DFT results

compound  space group  theory  unscreened plasma frequency [eV]  rms Fermi velocity ⟨v_F²⟩^(1/2) [×10⁵ m/s]  bulk resistivity × electron mean free path [×10⁻¹⁶ Ω m²]  smallest principal plasma frequency [eV]  maximum Drude plasma frequency [eV]  electrical resistivity times electron mean free path (ρ·λ) for transport along the best axis [×10⁻¹⁶ Ω m²]
CaMgGa2Al2  P-3m1, No. 164  DFT (r2SCAN)  6.58  9.31  11.1  5.34  7.12  9.87
BaPt2In2  C2/c, No. 15  DFT (r2SCAN)  3.69  5.32  20.4  3.04  4.39  15.3
VPd6Au2  P-62m, No. 189  DFT (r2SCAN)  3.40  3.94  18.2  2.40  4.81  9.70
Nb2V2CoNi  Amm2  DFT (r2SCAN)  1.48  1.10  27.5  1.08  1.82  19.3